| compound | space group | system | experiment | functional | remark | result |
|---|---|---|---|---|---|---|
| Zn2FeAl3O8 | R-3m, rhombohedral | at 600 K | - | r2SCAN+U | - | frequency at which the normalised accumulated lattice thermal conductivity reaches 50% 91 cm⁻¹; frequency at which the normalised accumulated lattice thermal conductivity reaches 90% 286 cm⁻¹ |
| Cu2AuAl | I4/mmm, tetragonal | - | - | r2SCAN | - | bare intraband plasma frequency ħω_p 7.45 eV; minimum unscreened plasma energy over polarizations 6.28 eV; lowest plasmon frequency 17.58 eV; −ε1/ε2 at 633 nm 1.1; fraction of incident sunlight absorbed by an opaque specimen 29 %; T_vis of a 10 nm film 31 % |
| La2IrPt3Si4 | P-4m2, tetragonal | - | - | r2SCAN | - | ε2^inter(0.5 eV) 39; ε2^inter(0.75 eV) 27; ε2^inter(1 eV) 24; ε2^inter(1.25 eV) 21; ε2^inter(1.5 eV) 17; ε2^inter(2 eV) 15 |
| amorphous Si2N2O | - | interstitial C | - | HSE06 | this method missed its lab check in oxides; a learned potential made the glass; often inside a band | 1σ site-to-site variation in the vertical trap level above EV, charge state change -1 to -2 0.69 eV |
| ordered Hf0.5Zr0.5O2 | P2_1, monoclinic | S_O, site 2a at 0.43 0.14 0.37 | - | DD-RSH-CAM | further charges may be stable | (-2/-1) CTL above the VBM 6.03 eV; (-2/-1) CTL below the CBM 0.71 eV |
| BiSe2 (bismuth diselenide) | C2/m, monoclinic | I_Se, site 4i at 0.31 0 0.38 | - | r2SCAN+rVV10 with HSE06 band edges | - | (0/+1) CTL above the VBM 0.79 eV; donor ionization energy (0/+1) 0.00 eV |
| Li2RuBr6 | P-31m, trigonal | two-dimensional (2D) nanosheet, 2 layers | - | r2SCAN+D3(BJ)-ATM | doubtful: the run may have ended in a false, metastable or unconverged electronic or spin state | energy of cleavage 0.2 J m⁻² |
| Y8PtSb3Te4 | R-3m | - | - | r2SCAN+rVV10 | metallic, and in good metals electrons carry most of the heat | ratio of bulk to shear moduli (K/G) 1.69; longitudinal wave velocity 4.21 km/s; transverse sound velocity 2.42 km/s; average speed of sound 2.68 km/s; Debye temperature 260 K; theoretical minimum κL 0.53 W/mK |
| Ta2FeB2 | P4/mbm, tetragonal | - | - | r2SCAN | - | root-mean-square displacement of Ta along one axis at 0 K 0.025 angstrom; root-mean-square displacement of Fe along one axis at 0 K 0.037 angstrom; root-mean-square displacement of B along one axis at 0 K 0.054 angstrom |
| C5H5Cl2N3 | Iba2, orthorhombic | - | - | HSE06 | - | calculated direct band gap 3.82 eV; calculated band gap in the presence of spin-orbit coupling 3.66 eV |
| Ba2HfTiO6 | P4mm | O vacancy, site 1b at 0.5 0.5 0.96 | - | r2SCAN with HSE06 band edges | further charges may be stable | emission linewidth at 300 K for hole capture by the +1 charge state 0.63 eV |
| Ga3B4Sb7 | R3m, rhombohedral | - | - | optB88-vdW | - | density of states within about 0.4 eV of the Fermi energy 0.112 states/eV per atom |
| W4Pt5Cu | P4/mmm | - | - | r2SCAN | - | first-neighbor distance r(Pt–Cu) 2.68 angstrom; shortest Pt–Pt bond length 2.73 angstrom; first-neighbor distance r(W–Pt) 2.73 angstrom; shortest W–W bond length 2.73 angstrom |
| CdSe (cadmium selenide) | P3_121, trigonal | - | CdSe (P63mc): band gap 1.8 eV (295 K) | HSEsol | - | calculated E_gap 0.8 eV |
| GeP3 (germanium triphosphide) | R-3m, rhombohedral | electrons as charge carriers | - | HSE06 + spin-orbit coupling | - | thermopower at 300 K for a doping level of 1e+18 cm⁻³ 2 uV/K; thermopower at 300 K for a doping level of 1e+19 cm⁻³ 2 uV/K; thermopower at 300 K for a doping level of 1e+20 cm⁻³ 3 uV/K; thermopower at 300 K for a doping level of 1e+21 cm⁻³ 3 uV/K |
| Li2PbThSe4 | P2/m, monoclinic | - | - | r2SCAN+rVV10 | - | number of 6s electrons per lead atom in filled states 2.0; occupied Pb 6s band center relative to the valence band maximum -6.83 eV; number of 6p electrons per lead atom in filled states 1.6; number of 6d electrons per thorium atom in filled states 2.3; number of 5f electrons per thorium atom in filled states 0.6; occupied Th 5f band center relative to the valence band maximum -1.67 eV |
| zircon-type holmium phosphate | - | - | - | r2SCAN | - | constant-volume specific heat capacity at 298 K 0.380 J g⁻¹ K⁻¹ |
| Mn3Sb4(N2H4)2(OH)2S8 | P-1 | - | - | r2SCAN+rVV10 | - | electron effective mass at 8° from the a axis 0.31 m0; electron effective mass at 13° from the normal to the ac plane 2.9 m0; out-of-plane (⊥ ab) electron effective mass m* 41 m0 |
| Cmce CoGe2(110) on I-42d CdGeAs2(100) | - | - | - | r2SCAN+rVV10 with HSE06 band edges | this method failed a lab check: a barrier's change between two metals on one substrate | n-SBH 0.12 eV; p-SBH 0.33 eV |
| Pd (palladium) | Fm-3m, cubic | Ta_Pd, 1.85% Ta | - | HSE06 | - | density of states within about 0.4 eV of the Fermi energy 1.220 states/eV per atom |
| LaSnF7 | P2_1/c, monoclinic | - | - | r2SCAN | - | ratio of bulk to shear moduli (K/G) 1.57; longitudinal wave velocity 4.05 km/s; transverse sound velocity 2.38 km/s; average speed of sound 2.64 km/s; Debye temperature 309 K; theoretical minimum κL 0.76 W/mK |
| KNaNbOF5 | Pna2_1, orthorhombic | - | - | r2SCAN | - | number of 2p electrons per fluorine atom in filled states 5.6; occupied F 2p band center relative to the valence band maximum -2.09 eV |
| PtSe4 | P21/c | electrons | - | HSE06 + spin-orbit coupling | - | maximum PF/τ at 300 K 6.6 ×10¹⁰ W/(m K² s); maximum PF/τ at 600 K 20 ×10¹⁰ W/(m K² s); maximum PF/τ at 900 K 29 ×10¹⁰ W/(m K² s) |
| K4MgCl6 | R-3c, rhombohedral | - | - | HSE06 | - | calculated direct band gap 6.52 eV; calculated band gap in the presence of spin-orbit coupling 6.49 eV |
| AuGa2/3C-SiC (100) Schottky junction | - | - | - | r2SCAN | - | specific interfacial energy 1.43 J m⁻² |
| Pt | Fm-3m | - | - | HSEsol | - | spin moment per Pt atom 0.56 Bohr magnetons |
| PuSeF | P2_1/m, monoclinic | - | - | r2SCAN | - | average volume of plutonium atoms by Bader partitioning 20.4 Å3; average volume of selenium atoms by Bader partitioning 38.4 Å3; average volume of fluorine atoms by Bader partitioning 14.5 Å3 |
| Ag2BeSnSe4 | I-4, tetragonal | electrons as charge carriers | - | HSE06 + spin-orbit coupling | - | thermopower at 600 K for a doping level of 1e+18 cm⁻³ -347 uV/K; thermopower at 600 K for a doping level of 1e+19 cm⁻³ -166 uV/K; thermopower at 600 K for a doping level of 1e+20 cm⁻³ -68 uV/K |
| BaPtIn4 | Cmcm | - | - | r2SCAN | - | first-neighbor distance r(Pt–In) 2.67 angstrom; shortest In–In bond length 2.98 angstrom; first-neighbor distance r(Ba–In) 3.43 angstrom |
| SrSiO3 (strontium metasilicate) | P-1, triclinic | Si_i, in the growth that favours it most | - | r2SCAN with HSE06 band edges | - | formation energy in the -2 charge state with the Fermi level at the valence band maximum 14.74 eV |
| BaCoCm2O5 | Immm | - | - | r2SCAN+U | - | formation energy per atom -3.0 eV per atom |
| Ir6ZnGa5 | Immm, orthorhombic | - | - | r2SCAN | - | mean Bader charge on iridium atoms -0.86 e; mean Bader charge on zinc atoms 0.68 e; mean Bader charge on gallium atoms 0.90 e |